Calculated properties

Ni₃Ge₂ (space group Cmcm, No. 63) was studied in r2SCAN, where its ε2 at 3 eV excluding the intraband (Drude) term equals 13 and its ε2 at 5 eV excluding the intraband (Drude) term equals 12.
Within r2SCAN, SiGe3C6 (space group Cm) is found to have an electron effective mass of 0.48 mₑ.
Within r2SCAN+rVV10 with HSE06 band edges, a P-for-Se substitution in monoclinic InSe (in the growth that favours it most) is found to have a defect formation energy ΔHD,q (q = +2, EF = EV) of 1.60 eV, a defect formation energy ΔHD,q (q = +1, EF = EV) of 1.25 eV and a defect formation energy ΔHD,q (q = -1, EF = EV) of 1.71 eV.
A complex of an Ag-for-Zn substitution and Li at an interstitial site in ZnO was studied in HSE06 (remark: shallow levels aren't counted), where its highest charge state in which the defect is stable equals 1 e and its lower limit of the stable charge-state range equals 0 e.
SnCdAg₂Te₃S (space group Cm, No. 8) was studied in HSE06, where its calculated band gap Eg equals 0.7 eV.
Within a dielectric-dependent hybrid + SOC, the KNbO₃/CaZr₀.₇₅Ti₀.₂₅O₃ heterojunction (substrate: CaZr₀.₇₅Ti₀.₂₅O₃(001)) is found to have a ΔEv (first layer relative to the second layer) of 0.407 eV, a calculated band gap of the first layer of 2.93 eV and a calculated band gap of the second layer of 4.99 eV.
Within r2SCAN, Ga₄Rh₂CoY (space group R3̄m, No. 166) (remark: metallic, and in good metals electrons carry most of the heat) is found to have a bulk/shear modulus ratio of 2.23, a longitudinal sound velocity of 4.86 km/s, a transverse sound velocity of 2.58 km/s, a Debye sound velocity vD of 2.88 km/s, a Debye temperature of 341 K and a minimal lattice thermal conductivity (k_min) of 0.88 W/(m·K).
TiHf₃Sr₄O₁₂ (space group P1̄, No. 2) was studied in an optimally tuned hybrid (PBE-based), where its tuned amount of Fock exchange in the short range equals 27.3 % and its Wannier spread Ω of the orbital used for tuning equals 1.25 Å².
Within r2SCAN with HSE06 band edges, Si on the Be site in BeZnSi₂N₄ (space group I4̄, No. 82) (in the growth that favours it most) (remark: further charges may be stable) is found to have a defect formation energy ΔHD,q (q = +2, EF = EV) of -4.15 eV and a defect formation energy ΔHD,q (q = 0, EF = EV) of 4.50 eV.
Within r2SCAN + SOC, Sn₂Zn₂Sb₃P (space group C2, No. 5) (remark: The undoped crystal's own electrons and holes change the coefficient by 10 μV/K or more up to 10¹⁹ per cm³ at 600 K and up to 10¹⁹ at 900 K, and the second set's often at heavier doping and lower temperature too. Those values, of which some even have their sign reversed, hang on the gap, and on giving electrons and holes the same relaxation time. r2SCAN usually makes a gap too narrow. HSE06 gives these bands a gap of 0.55 eV) is found to have an intrinsic S at T = 600 K (DOS scattering model) of -102 μV/K and an intrinsic S at T = 900 K (DOS scattering model) of -83 μV/K.
Within r2SCAN+U, AlFeCoO₄ (space group P4₁22, No. 91) (at 600 K) is found to have a lattice thermal conductivity along the a axis of 8.1 W/(m·K), a lattice contribution to the b-axis thermal conductivity of 8.1 W/(m·K) and a κL along c of 9.0 W/(m·K).
a film of cubic Ge(110) on rhombohedral RbLaO₂(101̄4) was studied in r2SCAN+rVV10, where its W_sep equals 0.683 J m⁻², its smallest cross-interface atomic separation equals 1.77 Å and its interfacial dipole shift equals 1.98 eV.